First-principles data

DFT-HSE06 run on Cd3Zr2O7 (Cmc21) finished: computed minimum direct band gap = 3.60 eV, computed E_gap with SO coupling = 3.59 eV
HSE06 + SOC run on Cu₂S₅Sr₂Zr (C2/m), n-type carriers finished: Seebeck coefficient at 900 K and a carrier concentration of 1e+18 cm⁻³ = -477 μV/K, Seebeck coefficient at 900 K and a carrier concentration of 1e+19 cm⁻³ = -427 μV/K, Seebeck coefficient at 900 K and a carrier concentration of 1e+20 cm⁻³ = -239 μV/K, Seebeck coefficient at 900 K and a carrier concentration of 1e+21 cm⁻³ = -73 μV/K